Ag6 F12 Rh1 [R-3, No. 148] | r2SCAN | bulk modulus B: 65 GPa
Cu1 Nb1 Ru2 [P4/mmm, No. 123] | PET-OMat-S (machine-learned potential) | bulk modulus B: 217 GPa